crystal & symmetry & functional & result \\
\hline
K4HgP2 & R-3m, rhombohedral & r2SCAN meta-GGA & unit cell volume (hexagonal axes) 750.6 Å³; number of atoms in the cell 21 \\
Na2SrBiF & P4/mmm, tetragonal & HSE06 hybrid DFT & unit-cell volume (5 atoms) 121.8 Å³ \\
PtSi & P6_3/mmc, hexagonal & DFT-LDA & unit cell volume (4 atoms) 61.71 Å³ \\
YScAl2O6 & P-3m1, trigonal & DFT (PBE) & unit-cell volume 113.0 Å³; number of formula units Z 1; volume per atom 11.30 Å³ \\
BaInCl3 & P2_1/m, monoclinic & r2SCAN+rVV10 & volume of the conventional unit cell (Z = 2) 315.6 Å³ \\
TaMo3N4 & P2/m, monoclinic & r2SCAN meta-GGA & unit cell volume 81.68 Å³; number of atoms in the cell 8 \\
Hf6AlSiC4 & P-6m2 & DFT (PBEsol) & volume of the unit cell (Z = 1) 175.1 Å³ \\
ErAgTe2 & P-42_1m, tetragonal & DFT (PBEsol) & unit cell volume (8 atoms) 226.1 Å³ \\